KBaAu2 (space group Fm-3m) | DFT (PBEsol) | heat of formation -0.41 eV per atom
CsCrBr3 (space group P4/mbm) | r²SCAN+U+rVV10 | heat of formation -1.43 eV per atom
ZnSO4 (space group I-4) | DFT (PBEsol) (remark: doubtful: it includes the strain energy of another functional's geometry) | heat of formation -1.52 eV per atom [observed: ZnSO4 (zinkosite, Pnma): formation enthalpy -982.82 kJ/mol (298.15 K)]
Ba4CaSn3 (space group I4/mcm) | DFT (r2SCAN) | heat of formation -0.77 eV per atom
AlB2-type BeB2 | DFT (r2SCAN) | heat of formation 0.15 eV per atom [observed: BeB2 (phase not stated): formation enthalpy -15.5 kcal/mol (298 K)]
FeOCl·H2O (space group P21) | r²SCAN+rVV10 | heat of formation -1.21 eV per atom
K2Zr(BO3)2 (space group R-3m) | DFT (r2SCAN) | heat of formation -2.85 eV per atom
Zn2GeO4 (space group Pbam) | DFT (r2SCAN) | heat of formation -1.67 eV per atom